Calculated properties

In<sub>2</sub>CrAlO<sub>6</sub> (R3) / r2SCAN+SOC / magnetic moment 3.0 μB/formula unit
Ba3CeSe7 (Imm2) / r2SCAN+rVV10 / magnetic moment 0.00 μB/formula unit